* rock salt europium monoselenide: DFT (r2SCAN) E_coh 4.69 eV/atom; vs experimental value: cohesive energy 861.8 kJ/mol (atomisation enthalpy at 298.15 K, weighted average of three measurements, Knudsen effusion mass spectrometry)